DFT results

DFT (r2SCAN) run on NbV6Sn6 (space group P6/mmm) finished: g(EF) = 0.42 per eV per atom
r2SCAN+rVV10 run on Na3AlBi2 (space group Ibam) finished: c-axis hole effective mass = 0.32 m_0, mh* along a = 0.47 m_0, hole eff. mass (b direction) = 1.3 m_0
DD-RSH-CAM run on β-KBiS2, antisite K on the Bi sublattice (KBi) (remark: further charges may be stable) finished: charge-state transition level (0/-2) referenced to the VBM = 0.46 eV, charge-state transition level (0/-2) under the CBM = 1.90 eV
r2SCAN+U run on kutnohorite CaMn(CO3)2 finished: rms atomic displacement of calcium per Cartesian direction at 298 K = 0.093 Å, rms atomic displacement of manganese per Cartesian direction at 298 K = 0.089 Å, rms atomic displacement of carbon per Cartesian direction at 298 K = 0.086 Å, rms atomic displacement of oxygen per Cartesian direction at 298 K = 0.108 Å
r2SCAN shifted to the HSE06 gap run on CsDy2Cu3S5 (space group Cmcm, orthorhombic) finished: n∞ = 2.57, high-frequency dielectric constant = 6.61, refractive index at 589 nm = 2.80, long-wavelength birefringence = 0.056, birefringence value (Δn) at λ = 589 nm = 0.090, direct absorption edge (α = 1 μm⁻¹) = 2.76 eV
DFT (r2SCAN) run on OsP4 (space group C222_1, orthorhombic) finished: total (electronic + ionic) dielectric constant = 20
r2SCAN+rVV10 run on Tl2UO2(TeO3)2 (space group P21/c) finished: energy above the convex hull = 0.0 meV atom⁻¹, E_coh per atom = 4.73 eV atom⁻¹, crystal density = 7.46 g/cc, DFT+SOC formation energy = -1.746 eV atom⁻¹
r2SCAN+D3(BJ) run on W2S3Te (space group C2/m, monoclinic), 2D form, 1 layer (remark: doubtful) finished: hole effective mass (harmonic mean over directions) = 2.859 m_0
r2SCAN with HSE06 band edges run on LiCa7Ge3H3 (space group Pnma), Na on Ca's site, site 8d at 0.09 0.11 0.94, in the growth that favours it most finished: formation energy (charge +1, Fermi level at VBM) = 1.15 eV, formation energy (charge 0, Fermi level at VBM) = 0.71 eV, formation energy (charge -1, Fermi level at VBM) = 0.86 eV
DFT (r2SCAN) run on double perovskite Ba2DySbO6 finished: elastic stiffness constant C11 = 291 GPa, elastic stiffness constant C12 = 74.7 GPa, elastic stiffness constant C44 = 76.9 GPa
r2SCAN+rVV10 run on Fr4BiSbCl12 (space group P4/mmm, tetragonal) finished: Vzz at the Fr nucleus = -3.61 ×10²¹ V/m², Fr quadrupolar asymmetry parameter ηQ = 0.18, Vzz at the Bi nucleus = 3.16 ×10²¹ V/m², Bi quadrupolar asymmetry parameter ηQ = 0.00, magnitude of CQ(Bi) = 32.2 MHz, highest-frequency Bi NQR line = 5.37 MHz
PET-OMat-S (machine-learned potential) run on NaAlS2 (space group R3m, rhombohedral) finished: volume per atom = 18 A^3/atom
DFT (r2SCAN) run on Sc2MgCo2 (space group Immm, orthorhombic) finished: avg. Bader charge (Sc) = 1.41 e, avg. Bader charge (Mg) = 1.40 e, avg. Bader charge (Co) = -2.11 e
DFT (r2SCAN) run on NbRuPtGa (space group I-4m2, tetragonal) finished: plasma frequency ωp = 2.11 eV, root-mean-square Fermi velocity = 3.91 ×10⁵ m/s, resistivity–mean free path product (ρλ) = 49.7 ×10⁻¹⁶ Ω m², smallest intraband plasma frequency = 1.61 eV, largest principal value of ωp = 2.87 eV, ρ × λ (best axis) = 26.5 ×10⁻¹⁶ Ω m²
DFT (r2SCAN) run on PdPtCu3 (space group C2/m) finished: ħω_p (intraband, unscreened) = 5.64 eV, minimum unscreened plasma energy over polarizations = 5.15 eV, −Re(ε)/Im(ε) at a wavelength of 633 nm = 0.59, solar absorptance at zero transmittance = 32 %, fraction of daylight transmitted by a 10-nm-thick film = 24 %, energy width ΔE of the hyperbolic window = 0.00 eV
rVV10 run on SnCdSeTe (space group R3m, rhombohedral) finished: volume per atom = 29 A^3/atom